formula & symmetry & functional & result \\
\hline
Mg2Zn2SSe3 & R3m & DFT-PBEsol & conventional cell volume (hexagonal axes) 559.6 Å³; number of formula units Z 3; volume per atom 23.32 Å³ \\
La1 Th2 & #129 & DFT-PBEsol & unit cell volume 188.2 Å³; number of formula units Z 2; volume per atom 31.37 Å³ \\
YMn6Sn6 & P6/mmm & DFT-PBEsol & conventional cell volume (13 atoms) 220.6 Å³; volume per atom 16.97 Å³ \\
S1 Si2 Te3 Y6 & #12 & r²SCAN+rVV10 & unit cell volume 632.9 Å³; number of formula units Z 2; volume per atom 26.37 Å³ \\
Ag1 Bi1 Br2 Cs2 I4 & #139 & PET-OMAD-S (machine-learned potential) & cell volume (20 atoms) 797.5 Å³ \\
Cu2Al & P-3m1 & DFT-HSE06 & volume of the conventional unit cell 76.20 Å³; number of formula units Z 2; volume per atom 12.70 Å³ \\
FePd3Ni4 & I4/mmm & SevenNet-l3i5 (machine-learned potential) & cell volume (16 atoms) 204.0 Å³ \\
Al3 Ga2 N4 P1 & #44 & DFT-HSE06 & cell volume (Z = 2) 244.9 Å³ \\
Zn(NH$_{3}$)CN$_{2}$ & #19 & r²SCAN+rVV10 & conventional cell volume 332.2 Å³; number of atoms in the cell 32 \\
ScSeS & P-1 & DFT-r2SCAN & unit cell volume (Z = 2) 128.8 Å³ \\
Cd7In2Te10 & C2 & r²SCAN+rVV10 & cell volume 1329 Å³; number of formula units Z 2 \\
C1 Ge2 Pb1 Si2 & #44 & DFT-PBEsol & unit cell volume (Z = 2) 252.6 Å³ \\